Simulation summary

Q: What does EAM (force field) give for TaAu5 [No. 12] (remark: doubtful: it relaxed to a cell whose proportions differ from the given one's by over 8%)?
A: The bulk modulus is 147 GPa.